Computed values

Within r2SCAN, Y<sub>2</sub>Co<sub>2</sub>In (space group Cmmm) is found to have a magnetic moment per atom of 0.0 Bohr magnetons per atom.
Within r2SCAN, Li<sub>4</sub>U<sub>3</sub>NpS<sub>8</sub> (space group R-3m) is found to have a magnetic moment per atom of 0.8 Bohr magnetons per atom.
ordered Sr<sub>1.5</sub>Ca<sub>1.5</sub>Ga<sub>2</sub> (space group Amm2) was studied in r2SCAN, where its magnetic moment per atom equals 0.0 Bohr magnetons per atom.
Within PBEsol, Co<sub>7</sub>Ge<sub>3</sub>(100) (space group C2/m) (t<sub>film</sub> = 12.0 Å) is found to have a magnetic moment per atom of 0.6 Bohr magnetons per atom.
Within r2SCAN+U, ScWF<sub>6</sub> (space group R-3) is found to have a magnetic moment per atom of 0.0 Bohr magnetons per atom.
Sc3Zr5Ti (space group P-62m) was studied in r2SCAN (remark: the magnetic order is undecided), where its magnetic moment per atom equals 0.0 Bohr magnetons per atom.
Zr<sub>2</sub>TiPd<sub>9</sub> (space group P4/mmm) was studied in r2SCAN, where its magnetic moment per atom equals 0.0 Bohr magnetons per atom.
Within r2SCAN, Cs<sub>3</sub>NaHg<sub>2</sub>F<sub>9</sub> (space group P-3m1) is found to have a magnetic moment per atom of 0.1 Bohr magnetons per atom.
SrMn<sub>2</sub>SiAs (space group I4mm) was studied in r2SCAN, where its magnetic moment per atom equals 0.0 Bohr magnetons per atom.
CaLa<sub>2</sub>N (space group R3m) was studied in r2SCAN+rVV10, where its magnetic moment per atom equals 0.2 Bohr magnetons per atom.
Within r2SCAN, LiCa<sub>4</sub>F<sub>10</sub> (space group C2/m) is found to have a magnetic moment per atom of 0.1 Bohr magnetons per atom.
FeZn6 (space group Fm-3m) was studied in r2SCAN, where its magnetic moment per atom equals 0.0 Bohr magnetons per atom.
CoAg (space group R-3m) (+0.8% (0001) biaxial strain) was studied in PBEsol, where its magnetic moment per atom equals 0.9 Bohr magnetons per atom.
VTe<sub>2</sub> (space group P-6m2) was studied in r2SCAN+rVV10, where its magnetic moment per atom equals 0.0 Bohr magnetons per atom.
MoMnAs (space group P4/nmm) was studied in r2SCAN, where its magnetic moment per atom equals 0.0 Bohr magnetons per atom.
Within PBEsol, Mg3LaPr2Ag3 (space group Amm2) is found to have a magnetic moment per atom of 0.6 Bohr magnetons per atom.
Ba<sub>6</sub>AgP (space group P-31c) was studied in r2SCAN, where its magnetic moment per atom equals 0.0 Bohr magnetons per atom.
AgIn2O2(OH)4 (space group P-1) was studied in r2SCAN+rVV10, where its magnetic moment per atom equals 0.0 Bohr magnetons per atom.
Pd<sub>2</sub>Ge (space group I4/mmm) was studied in r2SCAN, where its magnetic moment per atom equals 0.0 Bohr magnetons per atom.
Within r2SCAN+rVV10, LiCdGaS<sub>3</sub> (space group Cc) is found to have a magnetic moment per atom of 0.0 Bohr magnetons per atom.
Within r2SCAN+D4, 1T-TiTe<sub>2</sub> is found to have a magnetic moment per atom of 0.0 Bohr magnetons per atom.
Within HSE06+D3, WMoS4 (space group Pmma) is found to have a magnetic moment per atom of 0.0 Bohr magnetons per atom.
CaCrBr<sub>6</sub> (space group R-3) was studied in HSE06, where its magnetic moment per atom equals 0.2 Bohr magnetons per atom.
Within r2SCAN+rVV10, Tl<sub>3</sub>Bi<sub>3</sub>PuS<sub>8</sub> (space group R-3m) is found to have a magnetic moment per atom of 0.0 Bohr magnetons per atom.